{"formula": "Cl5 K1 Mg1 Zn1", "sg": "C2/c", "xc": "r2SCAN+rVV10", "ΔHf [eV per atom]": -1.96}
{"formula": "Ga2 La1 Ni1 Pd1", "sg": "P4/nmm", "xc": "r2SCAN", "real part ε1 of the complex permittivity for 633 nm light": -6.3, "dielectric loss factor ε″ at 633 nm wavelength": 16}
{"formula": "Pb6 Po1 Se5", "sg": "C2/m", "xc": "r2SCAN+rVV10", "computed minimum direct band gap [eV]": 0.53, "computed SOC-corrected band gap [eV]": 0.00}
{"formula": "Cs2 Lu1 S4 Sc1", "sg": "P-3m1", "xc": "r2SCAN + SOC", "electronic band gap at the r2SCAN+SOC level [eV]": 2.10}
{"formula": "Mn1 O2 Rb1", "sg": "P-1", "xc": "r2SCAN+U", "C44 [GPa]": 18.8, "C55 [GPa]": 11.4, "C66 [GPa]": 19.3, "C14 [GPa]": -3.2, "C15 [GPa]": -1.4, "C16 [GPa]": -1.8}
{"formula": "Br2 Cl4 Mo1 Rb2", "sg": "I4/mmm", "xc": "optPBE-vdW", "computed Eg [eV]": 0.00}
{"formula": "ordered Mg0.5Zn0.5O", "sg": "Pmc21", "xc": "r2SCAN", "average linear coefficient of thermal expansion (CTE) at 1000 K [×10⁻⁶ K⁻¹]": 7.1, "average linear coefficient of thermal expansion (CTE) at 1300 K [×10⁻⁶ K⁻¹]": 7.2}
{"formula": "Ca1 Cl8 Na2 Ru1", "sg": "P2/m", "xc": "r2SCAN+rVV10", "magnitude of e²qQ/h at the Ca site [MHz]": 4.48, "frequency of the uppermost Ca NQR line [MHz]": 0.900, "Vzz at the Ru nucleus [×10²¹ V/m²]": 18.2, "electric field gradient asymmetry η at the ruthenium nucleus": 0.06, "magnitude of e²qQ/h at the Ru site [MHz]": 202, "frequency of the uppermost Ru NQR line [MHz]": 60.6}
{"formula": "Cl6 Cs2 Ge1", "sg": "Fm-3m", "case": "Sr on the Cs site, in the growth that favours it most", "xc": "r2SCAN+rVV10 with HSE06 band edges", "remark": "further charges may be stable", "defect formation energy E^f for a mid-gap Fermi level [eV]": 0.21}
{"formula": "Ni1 Pt1 Ru2", "sg": "Pmm2", "xc": "r2SCAN", "total DOS at the Fermi energy calculated with SOC [per eV per atom]": 0.93, "binding energy per atom relative to free atoms (SOC included) [eV per atom]": 5.45}
{"formula": "Au2 Ca1 Mg1", "sg": "R-3m", "xc": "r2SCAN", "Im ε_inter at ħω = 3 eV": 4.3, "Im ε_inter at ħω = 5 eV": 4.6}
{"formula": "LaY3Sc4O12", "sg": "Pm", "case": "electrons", "xc": "r2SCAN + SOC", "thermopower S with 1e+18 carriers/cm³ at 600 K [μV/K]": -735, "thermopower S with 1e+19 carriers/cm³ at 600 K [μV/K]": -537, "thermopower S with 1e+20 carriers/cm³ at 600 K [μV/K]": -340, "thermopower S with 1e+21 carriers/cm³ at 600 K [μV/K]": -153}
{"formula": "Co1 Fe1 Mg30 O32", "sg": "P4/mmm", "xc": "r2SCAN+U", "nearest-neighbour bond length d(Mg–O) [Å]": 2.05, "nearest-neighbour bond length d(Co–O) [Å]": 2.13, "nearest-neighbour bond length d(Fe–O) [Å]": 2.13}
{"formula": "Al1 Sn1 Ti6", "sg": "P-6m2", "xc": "r2SCAN", "CIELAB lightness L*": 79, "CIE 1976 a* coordinate": 0.00, "CIELAB b*": 4, "C* (CIELAB color)": 4}
{"formula": "Nb1 Sn1 Ti2", "sg": "Ama2", "case": "on the lattice of Ti2VSn", "xc": "r2SCAN", "remark": "doubtful", "room-temperature resistivity [μΩ-cm]": 125.8}
{"formula": "Tb3ONSe2", "sg": "C2/m", "case": "at 300 K", "xc": "r2SCAN", "lattice thermal conductivity [W/(m K)]": 4.4, "phonon thermal conductivity of the isotopically pure crystal [W/(m K)]": 4.5, "lattice thermal conductivity including grain-boundary scattering (100 nm grains) [W/(m K)]": 3.0, "phononic thermal diffusivity [mm²/s]": 2.5, "ρc_v [MJ/(m³ K)]": 1.75, "anharmonic phonon linewidth as a percentage of phonon frequency (weighted by heat capacity)": 1.1}
{"formula": "SiAlON glass (38 at.% Si, 2.9 at.% Al, 16.5 at.% O and 42.6 at.% N)", "xc": "r2SCAN+rVV10", "remark": "a learned potential made the glass", "harmonic cV at 100 K [J/(g K)]": 0.177, "harmonic cV at 150 K [J/(g K)]": 0.329, "harmonic cV at 200 K [J/(g K)]": 0.470, "harmonic cV at 250 K [J/(g K)]": 0.594, "harmonic cV at room temperature [J/(g K)]": 0.698, "harmonic cV at 400 K [J/(g K)]": 0.856}
{"formula": "Ba1 Cu2 Si1 Te4", "sg": "I222", "xc": "HSE06 + SOC", "intrinsic conductivity per unit relaxation time (σ/τ) at room temperature [×10¹⁸ per Ω m s]": 1.1e-05, "intrinsic conductivity per unit relaxation time (σ/τ) at T = 600 K [×10¹⁸ per Ω m s]": 0.0088, "intrinsic conductivity per unit relaxation time (σ/τ) at T = 900 K [×10¹⁸ per Ω m s]": 0.10}
{"formula": "Co1 In1 La2 O6", "sg": "P21/c", "xc": "r2SCAN+U", "mean La Bader volume [Å^3]": 17.6, "mean Co Bader volume [Å^3]": 7.3, "mean In Bader volume [Å^3]": 10.7, "mean O Bader volume [Å^3]": 12.0}
{"formula": "Ba2 Mg1 Si3 Zn4", "sg": "P-4m2", "xc": "r2SCAN", "remark": "metallic, and in good metals electrons carry most of the heat", "bulk/shear modulus ratio": 1.45, "compressional wave velocity [km s⁻¹]": 4.73, "transverse wave speed cT [km s⁻¹]": 2.84, "average acoustic velocity [km s⁻¹]": 3.14, "Debye temperature [K]": 337, "minimum lattice thermal conductivity κ_min [W/(m K)]": 0.75}
{"formula": "(110)-oriented ordered Sr1.5Ca0.5Zn surface", "sg": "P4/mmm", "case": "5.5 Å film", "xc": "r2SCAN", "vacuum work function [eV]": 2.62}
{"formula": "Au1 Pb4 Rb3", "sg": "Pmmn", "xc": "r2SCAN", "convex hull distance ΔE_hull [meV/atom]": 0.0, "E_coh [eV per atom]": 2.48, "ρ [g/cm³]": 6.41, "formation energy with SOC [eV per atom]": -0.380}
{"formula": "O7 Pb1 Ti3", "sg": "P21/m", "case": "holes", "xc": "HSE06 + SOC", "thermopower S with 1e+18 carriers/cm³ at 600 K [μV/K]": 703, "thermopower S with 1e+19 carriers/cm³ at 600 K [μV/K]": 505, "thermopower S with 1e+20 carriers/cm³ at 600 K [μV/K]": 307, "thermopower S with 1e+21 carriers/cm³ at 600 K [μV/K]": 113}
{"formula": "Bi1 In1", "sg": "P4/nmm", "case": "S on the Bi site, 1 in 16", "xc": "r2SCAN", "remark": "doubtful: it relaxed to a cell whose proportions differ from the given one's by over 8%", "substitution energy [eV]": -0.83}